Q: What does GGA-PBE give for tetragonal Zr3Ru (P4/mmm)?
A: The formation energy is -0.3 eV per atom.

Task: estimate the r2SCAN+rVV10 result for tetragonal K2Ge3O7 (P-421m).
Answer: net magnetization 0.0 μ_B/atom